We ran r2SCAN meta-GGA on Sr23O22(O2)2 in P4/mmm and found that its volume of the conventional unit cell is 848.7 Å³ and its number of atoms in the cell is 49.
We ran HSE06 hybrid DFT on KZrSe2 in R-3m and found that its volume of the conventional unit cell (hexagonal axes, 12 atoms) is 302.9 Å³ and its volume per atom is 25.24 Å³.